DFT results

| Compound | Symmetry | Theory | Result |
|---|---|---|---|
| TaNbCo4 | F-43m | vdW-DF2 | unit cell volume 322.0 Å³; number of formula units Z 4 |
| CdV2O4 | I41/a | r2SCAN+U | unit cell volume 330.4 Å³; number of formula units Z 4 |
| GaAl4As2Sb3 | I-4m2 | PET-OMat-S+D3(BJ) (machine-learned potential) | cell volume 530.6 Å³; number of formula units Z 2 |
| Ac2C2N | C2/m | r2SCAN+rVV10 | cell volume V (Z = 2) 198.5 Å³ |